Compound	Case	Theory	ΔM_tot [Bohr magnetons]
distorted perovskite SrHfS3	V_Hf[0], Hf-rich	r²SCAN	0.0